First-principles data

## Au2Bi4O9 in P-421c
r2SCAN+rVV10 results
heat of formation: -1.00 eV per atom

## Rb2CaH4 in I4/mmm
r2SCAN+rVV10 results
heat of formation: -0.45 eV per atom

## GaHf2NbO8 in I-4
DFT-r2SCAN results
heat of formation: -3.17 eV per atom

## BaNiO3Rb in C2/m
r2SCAN+U results
heat of formation: -1.78 eV per atom

## Hf6Mg2Na2Tc5 in I4/mmm
r2SCAN+rVV10 results
heat of formation: -0.30 eV per atom

## TlC4F in P1
r2SCAN+rVV10 results
heat of formation: -0.57 eV per atom

## BeCo2F8Li2 in I212121
r2SCAN+U results
heat of formation: -2.83 eV per atom

## Br5LaSr in P21/c
DFT-r2SCAN results
heat of formation: -2.33 eV per atom